Cs3KTe2 [Cmcm] by DFT-r2SCAN → total magnetic moment per formula unit 0.00 μB
Er2Pt9Ga3 [C2/c] by DFT-r2SCAN (remark: 4f moments left out) → net magnetic moment 0.00 μB per formula unit
intermetallic HfCu [Cmcm] by rev-vdW-DF2 → net magnetic moment 0.00 μB per formula unit
CoF3 [Pm-3m] by DFT-r2SCAN (remark: another spin order may be lower) → magnetic moment per formula unit 4.0 μB